formula & space group & case & method & result \\
\hline
TlHgBr3 & P21/m & - & r2SCAN+rVV10 & effective mass of electrons normal to the (100) plane 0.48 m₀; m$_{e}$* along b 0.60 m₀; effective electron mass in the c direction 1.0 m₀ \\
Bi$_{2}$Hf$_{5}$N$_{4}$ (bismuth hafnium nitride) & P$\bar{3}$m1, trigonal & - & r2SCAN+rVV10 & ΔE$_{f}$ -1.45 eV per atom \\
Ti2Nb3Co4CuSi5 & I-4m2 & - & HSE06 & theoretical E$_{g}$ 1.01 eV \\
Sr$_{2}$AlGeAs & P2$_{1}$/m, monoclinic & - & r2SCAN+rVV10 and r2SCAN & α$_{e}$ 0.635; E$_{b}$ (electron polaron) 13 meV; conduction-band polaron mass 0.46 m₀; hole Fröhlich coupling constant 0.545; stabilisation energy of the hole polaron 11 meV; polaron-renormalized hole effective mass 0.25 m₀ \\
W-Nb-Mo compound W$_{4}$Nb$_{7}$Mo & I4/mmm, tetragonal & at the lattice parameters of Ta$_{4}$Nb$_{7}$Mo & r2SCAN & minimum optical phonon frequency ω$_{min}$ at the Γ point (imaginary modes negative) 59.03 cm-1 \\
UW$_{3}$O$_{11}$ (uranium tungsten oxide) & Pmma, orthorhombic & - & r2SCAN+U & mean atoms-in-molecules (AIM) basin volume for U 15.0 Å3; mean atoms-in-molecules (AIM) basin volume for W 9.0 Å3; mean atoms-in-molecules (AIM) basin volume for O 14.4 Å3 \\
RbHg$_{2}$InBr$_{8}$ (rubidium mercury indium bromide) & P$\bar{1}$, triclinic & - & r2SCAN+rVV10 & convex hull distance ΔE$_{hull}$ 39 meV/atom; cohesive energy E$_{c}$ 2.32 eV per atom; ρ 5.18 g/cc; heat of formation with spin-orbit effects included -0.912 eV per atom \\
Li2Al2SeTe3 & C2 & - & r2SCAN & ρ 3.893 g/cc; mean NN distance 2.533 Å; lattice parameter a 12.98 Å; lattice constant b 6.307 Å; cell parameter along the c axis 6.208 Å; conventional unit-cell parameter β 117.3 degrees \\